Simulation summary

Ni-Zn-Ga compound Ni12Zn3Ga (P4/mmm, No. 123) / r2SCAN + spin-orbit coupling / magnetic anisotropy constant: -0.037 MJ/m³ / magnetic anisotropy energy: -0.0034 meV per magnetic atom / spin magnetisation: 0.35 T
lithium copper oxide (Li3Cu2O4) (C2/m, No. 12) / DFT (r2SCAN) / energy of formation: -1.43 eV/atom
gallium hafnium sulfide (GaHfS) (P4/nmm, No. 129) / DFT (r2SCAN) / interband ε2 (3 eV): 9.8 / interband ε2 (5 eV): 11
Zr2SrN2S2 (Immm, No. 71) / DFT (r2SCAN) / volume: 19.2 Å³/atom
MgZn7O8 (Cm), Zn vacancy, site 2a at 0.09 0 0.67 / r2SCAN with HSE06 band edges / zero phonon line (electron capture at charge -1): 1.25 eV / relaxation energy (electron capture at charge -1): 0.57 eV / mean phonon energy (electron capture at charge -1): 52 meV / lower bound on the Huang Rhys factor (electron capture at charge -1): 10.9 / classical barrier to nonradiative capture (electron capture at charge -1): 0.20 eV / emission peak if radiative (electron capture at charge -1): 0.68 eV
Heusler Co2FeSi(111) on rhombohedral CdCl2(0001) / r2SCAN+rVV10 / shortest distance across: 2.42 Å / interface dipole: -0.0103 eV
LaY2In3Te6 (C2/m), holes / HSE06 + spin-orbit coupling / Seebeck coefficient at 900 K (doping 1e+18 per cm³): 80 μV/K / Seebeck coefficient at 900 K (doping 1e+19 per cm³): 134 μV/K / Seebeck coefficient at 900 K (doping 1e+20 per cm³): 79 μV/K
magnesium cobalt vanadium oxide (Mg14CoVO16) (P4/mmm, No. 123) / r2SCAN+U / electrons per atom (filled shells, Co 3d): 7.2 / band centre from the valence band top (filled shells, Co 3d): -4.60 eV / electrons per atom (filled shells, V 3d): 3.6 / band centre from the valence band top (filled shells, V 3d): -1.09 eV / electrons per atom (filled shells, O 2p): 5.5 / band centre from the valence band top (filled shells, O 2p): -4.98 eV
lead tantalum oxide (PbTa2O6) (P4/mmm, No. 123), under uniaxial strain of +0.75% in the [001] direction / DFT (r2SCAN) / lattice constant a: 3.938 Å / lattice constant c: 8.070 Å / density: 8.826 g/cm³ / mean distance to the nearest neighbour: 2.059 Å / shortest distance from Pb to its first shell of neighbours: 2.758 Å / longest distance from Pb to its first shell of neighbours: 2.784 Å
silver mercury gallium sulfide (AgHg2GaS4) (I-42m, No. 121), holes / r2SCAN + spin-orbit coupling (remark: The undoped crystal's own electrons and holes change the coefficient by 10 μV/K or more up to 10¹⁸ per cm³ at 600 K and up to 10¹⁹ at 900 K, and the second set's often at heavier doping and lower temperature too. Those values, of which some even have their sign reversed, hang on the gap, and on giving electrons and holes the same relaxation time. r2SCAN usually makes a gap too narrow. HSE06 gives these bands a gap of 1.20 eV) / Seebeck coefficient at 600 K (doping 1e+18 per cm³): 373 μV/K / Seebeck coefficient at 600 K (doping 1e+19 per cm³): 510 μV/K / Seebeck coefficient at 600 K (doping 1e+20 per cm³): 321 μV/K / Seebeck coefficient at 600 K (doping 1e+21 per cm³): 151 μV/K
Bi2OF4 (C2/c, No. 15) / DFT (r2SCAN) / bulk over shear modulus: 1.86 / longitudinal sound speed: 3.27 km/s / transverse sound speed: 1.83 km/s / mean sound speed: 2.04 km/s / Debye temperature: 251 K / minimum lattice thermal conductivity: 0.66 W/(m K)
Zn4P6N12S (I-43m, No. 217), (211) facet, half a plane of N termination above 2 P, from the bulk band edges / hybrid DFT (HSE06) / surface ionization energy: 7.53 eV
In(NH3)3Cl3 (P-1) / r2SCAN+rVV10 / energy above hull: 0.0 meV/atom / cohesive energy: 3.39 eV/atom / density: 2.44 g/cm³
potassium tin hydride (KSnH) (P21/m, No. 11), (010) facet, 6.9 Å thick / DFT (r2SCAN) / surface ionization energy: 2.89 eV
Ca-Cu-Al compound Ca2CuAl (Fm-3m, No. 225) / r2SCAN+rVV10 / density: 2.96 g/cm³ / energy above competing phases: 176 meV/atom / cohesive energy: 3.12 eV/atom / states at Fermi level: 0.63 per eV per atom
RbNaMg2P2 (P4mm) / r2SCAN+rVV10 / quadrupole coupling size (Na): 2.43 MHz / highest NQR line (Na): 1.21 MHz / field gradient Vzz (Mg): -0.73 ×10²¹ V/m² / field gradient's asymmetry (Mg): 0.76 / quadrupole coupling size (Mg): 3.49 MHz / highest NQR line (Mg): 0.960 MHz
Pd2Pt3In (Fddd) / DFT (r2SCAN) / bulk modulus: 209 GPa
SnMo2O8 (C2), temperature: 300 / r2SCAN+rVV10 / lattice thermal conductivity along c at 300 K by the Boltzmann equation in r2SCAN: 1.12 W/(m K)
junction between Zn0.0625Mg0.9375S and Zn0.875Cd0.125S0.3125Se0.6875, coherently strained to (001)-oriented ZnSe / HSE06 + spin-orbit coupling / electron barrier from the first layer into the second: -0.626 eV / hole barrier from the first layer into the second: -1.430 eV / computed first layer's gap: 4.385 eV / computed second layer's gap: 2.329 eV
copper titanium fluoride (CuTiF6) (C2/c, No. 15) / DFT (r2SCAN) / energy above hull: 10 meV/atom / cohesive energy: 4.70 eV/atom / density: 3.86 g/cm³
lithium lead thorium selenide (Li2PbThSe4) (P2/m, No. 10) / r2SCAN+rVV10 shifted to the HSE06 gap / refractive index at long wavelengths: 2.74 / electronic permittivity: 7.53 / refractive index at 589 nm: 3.02 / birefringence at long wavelengths: 0.162 / birefringence at 589 nm: 0.216 / onset of direct absorption at 1 per μm: 2.79 eV
AlB (R3m) / DFT (r2SCAN) / energy of formation: 0.05 eV/atom
sodium gold antimonide (Na2AuSb) (Cmcm, No. 63), holes / HSE06 + spin-orbit coupling / Seebeck coefficient at 300 K (doping 1e+18 per cm³): 472 μV/K / Seebeck coefficient at 300 K (doping 1e+19 per cm³): 292 μV/K / Seebeck coefficient at 300 K (doping 1e+20 per cm³): 150 μV/K / Seebeck coefficient at 300 K (doping 1e+21 per cm³): 45 μV/K
Ti-Co-Cu compound Ti3Co2Cu (P4/mmm, No. 123) / DFT (r2SCAN) / elastic constant (C11): 231 GPa / elastic constant (C12): 100 GPa / elastic constant (C13): 117 GPa / elastic constant (C33): 221 GPa / elastic constant (C44): 86.4 GPa / elastic constant (C66): 89.6 GPa